## orthorhombic KLaTi$_2$O$_6$ (Amm2)
PET-MAD-S 1.6 (machine-learned potential) results
remark: doubtful
cell volume (Z = 2): 238.1 Å³

## SiO2 (C2221)
non-SCC DFTB (tight binding) results
cell volume (24 atoms): 333.8 Å³

## orthorhombic Ce$_3$Os$_2$Ge$_7$ (Cmmm)
r2SCAN results
cell volume (24 atoms): 490.1 Å³

## trigonal Sc$_2$CdGa$_3$ (P3m1)
r2SCAN+SOC results
cell volume: 112.2 Å³
number of atoms in the cell: 6

## orthorhombic Mg$_5$ZnO$_6$ (Cmmm)
PBE results
cell volume (Z = 2): 232.5 Å³

## hexagonal Pd$_2$Pb (P6$_3$/mmc)
r2SCAN results
cell volume (Z = 2): 108.1 Å³
volume per atom: 18.02 Å³

## rhombohedral Pb$_2$SSe (R$\bar{3}$m)
MACE-MPA-0 (machine-learned potential) results
cell volume (hexagonal axes): 344.6 Å³
number of formula units Z: 3

## rhombohedral InAl$_2$GaO$_6$ (R3)
SevenNet-l3i5 (machine-learned potential) results
cell volume (hexagonal axes): 300.3 Å³
number of formula units Z: 3

## monoclinic TaVO$_5$ (Pm)
PBEsol results
cell volume (7 atoms): 86.13 Å³

## rhombohedral Ta$_4$As$_3$Te$_2$ (R3m)
r2SCAN+rVV10 results
cell volume (hexagonal axes, Z = 3): 548.1 Å³

## hexagonal La$_2$Ni$_3$Si (P6$_3$/mmc)
r2SCAN results
cell volume (12 atoms): 204.7 Å³

## trigonal ordered Ge$_{0.5}$Si$_{0.5}$O$_2$ (P321)
MACE-MPA-0 (machine-learned potential) results
cell volume: 208.3 Å³
number of atoms in the cell: 12

## monoclinic tungstia (P2$_1$/c)
PET-OMAD-S (machine-learned potential) results
cell volume (Z = 8): 440.2 Å³
volume per atom: 13.76 Å³

## orthorhombic Cu$_3$SnS$_4$
PBE results
cell volume (Z = 2): 316.0 Å³

## dorallcharite (TlFe$_3$(SO$_4$)$_2$(OH)$_6$)
r2SCAN+U results
cell volume (hexagonal axes, 78 atoms): 828.4 Å³

## tetragonal Ba$_4$MnO$_6$ (I4/mmm)
r2SCAN results
cell volume: 373.8 Å³
number of atoms in the cell: 22

## zinc-blende CdTe (F-43m)
PBE results
cell volume (Z = 4): 289.4 Å³

## MgPd2Ag6 (C2/m)
PBEsol results
cell volume: 290.2 Å³
number of formula units Z: 2

## hexagonal Lu$_3$ScB$_8$ (P6/mmm)
MACE-MPA-0 (machine-learned potential) results
cell volume: 130.0 Å³
number of formula units Z: 1
volume per atom: 10.84 Å³

## LiPd (P-6m2)
r2SCAN results
cell volume: 27.45 Å³
number of formula units Z: 1

## tetragonal RbAgCl$_2$ (P4/mmm)
PET-OMat-S (machine-learned potential) results
cell volume: 118.6 Å³
number of formula units Z: 1

## rhombohedral CoCuSi$_4$ (R$\bar{3}$m)
BLYP results
cell volume (hexagonal axes): 264.7 Å³
number of atoms in the cell: 18

## PbSc2O2 (I4/mmm)
r2SCAN results
cell volume: 174.6 Å³
number of formula units Z: 2

## orthorhombic zinc tantalate (Pbcn)
r2SCAN results
cell volume (Z = 4): 407.5 Å³

## tetragonal barium tin tetrafluoride (P4/nmm)
r2SCAN+rVV10 results
cell volume (Z = 2): 200.8 Å³
volume per atom: 16.73 Å³

## monoclinic TaNbO$_5$ (Cm)
PBE results
cell volume (14 atoms): 256.5 Å³

## LiCrMoO4 (C2/c)
r2SCAN+U results
cell volume (28 atoms): 307.7 Å³
volume per atom: 10.99 Å³

## tetragonal RbCu$_4$Se$_3$ (P4/mmm)
r2SCAN+rVV10 results
cell volume (8 atoms): 157.3 Å³

## tetragonal cadmium diphosphide (I4$_1$22)
PBEsol results
cell volume (Z = 4): 260.5 Å³

## monoclinic ordered CaAuAgSi$_{1.5}$Ge$_{0.5}$ (C2)
r2SCAN results
cell volume (20 atoms): 384.5 Å³

## cubic trimagnesium diantimonide (Pn$\bar{3}$m)
r2SCAN results
cell volume: 290.0 Å³
number of atoms in the cell: 10
volume per atom: 29.00 Å³

## cubic MnRhTe (F$\bar{4}$3m)
r2SCAN+rVV10 results
cell volume (Z = 4): 228.2 Å³